Computed values

Au2InBi (space group Pmmn) by r2SCAN meta-GGA => interband contribution to ε_2 at 3 eV 8.2, interband contribution to ε_2 at 5 eV 4.6
Y3Te2Se2 (space group C2/m) by r²SCAN+rVV10 => interband contribution to ε_2 at 3 eV 6.0, interband contribution to ε_2 at 5 eV 7.6
ScZrPTe (space group R3m) by r2SCAN meta-GGA => interband contribution to ε_2 at 0.5 eV 67, interband contribution to ε_2 at 0.75 eV 37, interband contribution to ε_2 at 1 eV 27, interband contribution to ε_2 at 1.25 eV 21, interband contribution to ε_2 at 1.5 eV 17, interband contribution to ε_2 at 2 eV 9.7
Y6BiP2Se3 (space group C2/m) by r²SCAN+rVV10 => interband contribution to ε_2 at 3 eV 6.4, interband contribution to ε_2 at 5 eV 8.4
Ba2In5Ge3 (space group P-4m2) by r2SCAN meta-GGA => interband contribution to ε_2 at 0.5 eV 45, interband contribution to ε_2 at 0.75 eV 37, interband contribution to ε_2 at 1 eV 42, interband contribution to ε_2 at 1.25 eV 37, interband contribution to ε_2 at 1.5 eV 28, interband contribution to ε_2 at 2 eV 23
ThBi2 (space group P4/nmm) by r²SCAN+rVV10 => interband contribution to ε_2 at 0.5 eV 26, interband contribution to ε_2 at 0.75 eV 28, interband contribution to ε_2 at 1 eV 23, interband contribution to ε_2 at 1.25 eV 13, interband contribution to ε_2 at 1.5 eV 10, interband contribution to ε_2 at 2 eV 15
La2Rh2O7 (space group Fd-3m) by r2SCAN meta-GGA => interband contribution to ε_2 at 3 eV 7.7, interband contribution to ε_2 at 5 eV 6.0
NpCu2Ge2 (space group I4/mmm) by r2SCAN meta-GGA => interband contribution to ε_2 at 3 eV 14, interband contribution to ε_2 at 5 eV 11
Pd2Ag4Au3 (space group C2/m) by r2SCAN meta-GGA => interband contribution to ε_2 at 3 eV 8.6, interband contribution to ε_2 at 5 eV 4.5
SrFe2Ga9 (space group P6/mmm) by r2SCAN meta-GGA => interband contribution to ε_2 at 3 eV 24, interband contribution to ε_2 at 5 eV 9.9
BaLa2Te3 (space group Immm) by r²SCAN+rVV10 => interband contribution to ε_2 at 3 eV 2.0, interband contribution to ε_2 at 5 eV 8.0
La3AsNS (space group P21/m) by r²SCAN+rVV10 => interband contribution to ε_2 at 0.5 eV 6.5, interband contribution to ε_2 at 0.75 eV 9.8, interband contribution to ε_2 at 1 eV 5.1, interband contribution to ε_2 at 1.25 eV 3.6, interband contribution to ε_2 at 1.5 eV 3.6, interband contribution to ε_2 at 2 eV 3.8
lanthanum tristannide (LaSn3) (space group P63/mmc) by r2SCAN meta-GGA => interband contribution to ε_2 at 0.5 eV 77, interband contribution to ε_2 at 0.75 eV 51, interband contribution to ε_2 at 1 eV 48, interband contribution to ε_2 at 1.25 eV 39, interband contribution to ε_2 at 1.5 eV 35, interband contribution to ε_2 at 2 eV 23
Zr2RhIn (space group P4/mmm) by r2SCAN meta-GGA => interband contribution to ε_2 at 3 eV 15, interband contribution to ε_2 at 5 eV 16
ZrAu2Zn2 (space group Cmcm) by r2SCAN meta-GGA => interband contribution to ε_2 at 0.5 eV 36, interband contribution to ε_2 at 0.75 eV 42, interband contribution to ε_2 at 1 eV 42, interband contribution to ε_2 at 1.25 eV 31, interband contribution to ε_2 at 1.5 eV 25, interband contribution to ε_2 at 2 eV 20
MgIrPtB (space group Amm2) by r2SCAN meta-GGA => interband contribution to ε_2 at 0.5 eV 20, interband contribution to ε_2 at 0.75 eV 14, interband contribution to ε_2 at 1 eV 18, interband contribution to ε_2 at 1.25 eV 18, interband contribution to ε_2 at 1.5 eV 17, interband contribution to ε_2 at 2 eV 20